Computed values

Q: What does r2SCAN with HSE06 band edges give for the La_Sr defect in calcium ferrite-type In2SrO4 (defect formation energy minimized over growth conditions) (remark: further charges may be stable)?
A: The formation energy at the VBM for charge state +1 is -2.85 eV and the formation energy at the VBM for charge state 0 is 0.59 eV.

Task: estimate the r2SCAN+U result for FeVP2O8 in P1, no. 1.
Answer: stiffness matrix element C45 -6.7 GPa, stiffness matrix element C46 -5.4 GPa and stiffness matrix element C56 4.8 GPa